Calculated properties

K2Ta3Cl9 (C2/m) by r2SCAN+rVV10 => cell volume V (Z = 4) 1383 Å³
B19 NbPt by SevenNet-0 (machine-learned potential) => cell volume V (Z = 2) 66.65 Å³
K3Cu2Au12 (Cmmm) by r2SCAN => cell volume V 720.1 Å³, number of formula units Z 2, volume per atom 21.18 Å³
AsNThZn (P6₃mc) by r2SCAN => cell volume V (Z = 4) 309.1 Å³, volume per atom 19.32 Å³
AlCrLi₂O₄ (R3̄m) by HSE06 => cell volume V (hexagonal axes, Z = 3) 201.4 Å³
Ge₂Ru₂Sr (I4/mmm) by AM05 => cell volume V 188.2 Å³, number of formula units Z 2
KBrO3 (R3m) by r2SCAN => cell volume V (hexagonal axes, Z = 3) 253.7 Å³, volume per atom 16.91 Å³
AuInPd (F4̄3m) by r2SCAN => cell volume V 249.4 Å³, number of atoms in the cell 12, volume per atom 20.78 Å³
LiO₅SiTa (P2₁/c) by r2SCAN+rVV10 => cell volume V (Z = 4) 378.9 Å³
NbS₂Se₂W (R3m) by r2SCAN+rVV10 => cell volume V (hexagonal axes, Z = 3) 360.0 Å³, volume per atom 20.00 Å³
EuPtTe₅Ti (Cmmm) by r2SCAN => cell volume V 545.8 Å³, number of formula units Z 2
CdYZn₄ (P6/mmm) by MACE-MPA-0 (machine-learned potential) => cell volume V 112.4 Å³, number of formula units Z 1, volume per atom 18.73 Å³
CaO₄Ta₂ (Pbcm) by HSEsol => cell volume V (Z = 4) 341.9 Å³
HfSeTe₂ (P2₁/m) by BEEF-vdW => cell volume V 226.9 Å³, number of formula units Z 2, volume per atom 28.36 Å³
GePb₃Sn₄ (P3m1) by r2SCAN => cell volume V (8 atoms) 288.2 Å³
CoNiRu₂ (P6̄m2) by PET-OMat-S (machine-learned potential) => cell volume V (4 atoms) 49.47 Å³